First-principles data

compound; symmetry; theory; result
Zr3Zn11; No. 71; DFT-r2SCAN; bulk resistivity times mean free path along the axis where the product is largest 21.8 ×10⁻¹⁶ Ω m²
CaMg15; No. 187; DFT-r2SCAN; bulk resistivity times mean free path along the axis where the product is largest 18.4 ×10⁻¹⁶ Ω m²
Sr2NiIn2; No. 12; DFT-r2SCAN; bulk resistivity times mean free path along the axis where the product is largest 62.8 ×10⁻¹⁶ Ω m²
Ba6Au5Ge; Cmmm; DFT-r2SCAN; bulk resistivity times mean free path along the axis where the product is largest 34.2 ×10⁻¹⁶ Ω m²
BaPtZn3; Imma; DFT-r2SCAN; bulk resistivity times mean free path along the axis where the product is largest 35.1 ×10⁻¹⁶ Ω m²
Hf3Zr4TaN8; No. 166; DFT-r2SCAN; bulk resistivity times mean free path along the axis where the product is largest 8.35 ×10⁻¹⁶ Ω m²
Co4CuGa11; No. 10; DFT-r2SCAN; "bulk resistivity times mean free path along the axis where the product is largest 71.6 ×10⁻¹⁶ Ω m²; charge-current spin polarization Pj 91 %"
GaZrSe; I4/mmm; DFT-r2SCAN; bulk resistivity times mean free path along the axis where the product is largest 40.2 ×10⁻¹⁶ Ω m²
Sr6Ge2ON; No. 14; r²SCAN+rVV10; bulk resistivity times mean free path along the axis where the product is largest 36.1 ×10⁻¹⁶ Ω m²
NbSe5; No. 63; r²SCAN+rVV10; bulk resistivity times mean free path along the axis where the product is largest 370 ×10⁻¹⁶ Ω m²
Ba2AgZn3Al4; No. 115; DFT-r2SCAN; bulk resistivity times mean free path along the axis where the product is largest 22.6 ×10⁻¹⁶ Ω m²
SrPt2Bi2; No. 129; r²SCAN+rVV10; bulk resistivity times mean free path along the axis where the product is largest 50.9 ×10⁻¹⁶ Ω m²
La3Y2In3; No. 71; DFT-r2SCAN; bulk resistivity times mean free path along the axis where the product is largest 45.3 ×10⁻¹⁶ Ω m²
Mg2NiRuGe2; Ibam; DFT-r2SCAN; bulk resistivity times mean free path along the axis where the product is largest 28.6 ×10⁻¹⁶ Ω m²
Mg3Sc2TaN6; No. 12; DFT-r2SCAN; bulk resistivity times mean free path along the axis where the product is largest 28.9 ×10⁻¹⁶ Ω m²
Cu3Ag; No. 166; DFT-r2SCAN; bulk resistivity times mean free path along the axis where the product is largest 9.45 ×10⁻¹⁶ Ω m²
ScMgAu2Zn2; P-3m1; DFT-r2SCAN; bulk resistivity times mean free path along the axis where the product is largest 11.6 ×10⁻¹⁶ Ω m²
Ca4Te3; No. 166; r²SCAN+rVV10; bulk resistivity times mean free path along the axis where the product is largest 411 ×10⁻¹⁶ Ω m²
MgAg2Ga3; Cmmm; DFT-r2SCAN; bulk resistivity times mean free path along the axis where the product is largest 9.87 ×10⁻¹⁶ Ω m²
Y8RhAu2; C2/m; DFT-r2SCAN; "bulk resistivity times mean free path along the axis where the product is largest 42.2 ×10⁻¹⁶ Ω m²; charge-current spin polarization Pj 23 %"
LaPdPtGe2; No. 129; DFT-r2SCAN; bulk resistivity times mean free path along the axis where the product is largest 51.5 ×10⁻¹⁶ Ω m²
ZrNi5; No. 191; DFT-r2SCAN; "bulk resistivity times mean free path along the axis where the product is largest 11.7 ×10⁻¹⁶ Ω m²; charge-current spin polarization Pj 2 %"
IrAl5; I4/mcm; DFT-r2SCAN; bulk resistivity times mean free path along the axis where the product is largest 40.5 ×10⁻¹⁶ Ω m²
Y2Pt3AuSi4; No. 115; DFT-r2SCAN; bulk resistivity times mean free path along the axis where the product is largest 21.4 ×10⁻¹⁶ Ω m²
AgBiAuTe3; No. 11; r²SCAN+rVV10; bulk resistivity times mean free path along the axis where the product is largest 34.6 ×10⁻¹⁶ Ω m²
Ca3Pd12Bi; No. 123; DFT-r2SCAN; bulk resistivity times mean free path along the axis where the product is largest 22.1 ×10⁻¹⁶ Ω m²
Ti2VAuN; P4/mmm; DFT-r2SCAN; bulk resistivity times mean free path along the axis where the product is largest 22.2 ×10⁻¹⁶ Ω m²
CaLa2Co9; R-3m; DFT-r2SCAN; "bulk resistivity times mean free path along the axis where the product is largest 31.0 ×10⁻¹⁶ Ω m²; charge-current spin polarization Pj 38 %"
La2CoNiSn4; No. 38; DFT-r2SCAN; bulk resistivity times mean free path along the axis where the product is largest 71.1 ×10⁻¹⁶ Ω m²
La2Pt4InSi3; No. 115; DFT-r2SCAN; bulk resistivity times mean free path along the axis where the product is largest 56.2 ×10⁻¹⁶ Ω m²
CeRh3B2; No. 191; DFT-r2SCAN; "bulk resistivity times mean free path along the axis where the product is largest 28.5 ×10⁻¹⁶ Ω m²; charge-current spin polarization Pj -11 %"
Hf5Te4; No. 87; DFT-r2SCAN; bulk resistivity times mean free path along the axis where the product is largest 24.6 ×10⁻¹⁶ Ω m²